Within r2SCAN+rVV10, Fm-3m PbF2(111) on R-3m Bi2Te2Se(0001) is found to have a work of interfacial separation of 0.340 J m⁻², a shortest film–substrate distance of 3.61 Å and an interface dipole potential of -0.0122 eV.
Within r2SCAN+rVV10, a ZnPtF$_{6}$(01-12)/CaGe$_{2}$O$_{5}$(10-1) stack is found to have a work of interfacial separation of 1.17 J m⁻², a shortest film–substrate distance of 1.89 Å and an interface dipole potential of 2.26 eV.
a PdSe(100)/La$_{2}$GeI$_{2}$(0001) stack was studied in r2SCAN+rVV10, where its work of interfacial separation equals 0.27 J m⁻², its shortest film–substrate distance equals 3.00 Å and its interface dipole potential equals 0.66 eV.
the VB(101)–Zn(0001) interface was studied in r2SCAN+rVV10, where its work of separation (WoS) equals 2.68 J m⁻², its adhesion energy W$_{ad}$ (capped at twice the metal's surface energy) equals 1.15 J m⁻², its contact angle θ equals 0 deg and its interfacial separation equals 1.71 Å.
Within r2SCAN+rVV10, F-43m NbRuSb(110) on P-43m Cu3VS4(110) is found to have a work of interfacial separation of 1.52 J m⁻², a shortest film–substrate distance of 2.39 Å and an interface dipole potential of -1.69 eV.
Within r2SCAN+rVV10, a SrNb$_{2}$O$_{6}$(010)/ZnSe(110) stack is found to have a work of interfacial separation of 0.503 J m⁻², a shortest film–substrate distance of 2.04 Å and an interface dipole potential of -0.865 eV.
TiAl(101) on CaF2(110) (fluorite structure) was studied in r2SCAN+rVV10 (remark: this method failed a lab check: a work of adhesion's change between two substrates), where its work of separation (WoS) equals 0.680 J m⁻², its adhesion energy W$_{ad}$ (capped at twice the metal's surface energy) equals 0.685 J m⁻² and its contact angle θ equals 132 deg.
Within r2SCAN+rVV10, Sc(0001) on C-ended Ti3AlC(111) (antiperovskite structure) is found to have a work of separation (WoS) of 4.11 J m⁻², an adhesion energy W$_{ad}$ (capped at twice the metal's surface energy) of 3.00 J m⁻², a contact angle θ of 0 deg and an interfacial separation of 1.27 Å.
a LaOBr(001)/BaCu$_{2}$O$_{2}$(001) stack was studied in r2SCAN+rVV10, where its work of interfacial separation equals 0.360 J m⁻², its shortest film–substrate distance equals 2.44 Å and its interface dipole potential equals 0.212 eV.
Within r2SCAN+rVV10, a PtO$_{2}$(110)/ScVO$_{4}$(110) stack is found to have a work of interfacial separation of 1.37 J m⁻², a shortest film–substrate distance of 2.00 Å and an interface dipole potential of 0.567 eV.
Within r2SCAN+rVV10, an YPt$_{2}$(111)/TiO$_{2}$(101) (P4$_{2}$/mnm) stack (remark: this method failed a lab check: work of separation) is found to have a work of interfacial separation of 3.35 J m⁻².
a NiO(100)/BaCu$_{2}$O$_{2}$(001) stack was studied in r2SCAN+rVV10, where its work of interfacial separation equals 1.11 J m⁻², its shortest film–substrate distance equals 2.09 Å and its interface dipole potential equals 1.44 eV.
Within r2SCAN+rVV10, an InGa$_{3}$N$_{4}$(010) [wurtzite (11-20)]/AlGaN$_{2}$(100) [wurtzite (11-20)] stack is found to have a work of interfacial separation of 4.76 J m⁻², a shortest film–substrate distance of 1.84 Å and an interface dipole potential of 0.02 eV.
an InGaP$_{2}$(100) [zincblende (110)]/HgCdO$_{2}$(11-1) stack was studied in r2SCAN+rVV10, where its work of interfacial separation equals 1.14 J m⁻², its shortest film–substrate distance equals 1.60 Å and its interface dipole potential equals 0.58 eV.
Within r2SCAN+rVV10, a VB(010)/Rb$_{2}$CaH$_{4}$(001) stack (remark: this method failed a lab check: work of separation) is found to have a work of interfacial separation of 0.79 J m⁻².
a DyH$_{2}$(110)/CoSi$_{2}$(110) stack, lattice match 4 was studied in r2SCAN+rVV10, where its work of interfacial separation equals 2.66 J m⁻², its shortest film–substrate distance equals 1.68 Å and its ΔΦ (film relative to the substrate) equals -3.16 eV.